CsSbS6 [P2_1/c, No. 14] was studied in r2SCAN+rVV10, where its K/μ equals 1.84, its v_l equals 2.84 km/s, its transverse sound velocity equals 1.60 km/s, its average acoustic velocity equals 1.78 km/s, its Debye temperature (Θ_D) equals 173 K and its κ_L,min equals 0.36 W m-1 K-1. In3Ni2Ti3 [P-62m, No. 189] was studied in r²SCAN (remark: metallic, and in good metals electrons carry most of the heat), where its K/μ equals 1.94, its v_l equals 5.26 km/s, its transverse sound velocity equals 2.90 km/s, its average acoustic velocity equals 3.24 km/s, its Debye temperature (Θ_D) equals 377 K and its κ_L,min equals 0.94 W m-1 K-1. AlCr3V [Cm, No. 8] was studied in r²SCAN (remark: metallic, and in good metals electrons carry most of the heat), where its K/μ equals 1.13, its v_l equals 6.56 km/s, its transverse sound velocity equals 4.18 km/s, its average acoustic velocity equals 4.60 km/s, its Debye temperature (Θ_D) equals 576 K and its κ_L,min equals 1.5 W m-1 K-1. Within r2SCAN+rVV10, CdMgSe2 [Pc, No. 7] is found to have a K/μ of 2.86, a v_l of 3.79 km/s, a transverse sound velocity of 1.85 km/s, an average acoustic velocity of 2.08 km/s, a Debye temperature (Θ_D) of 209 K and a κ_L,min of 0.48 W m-1 K-1.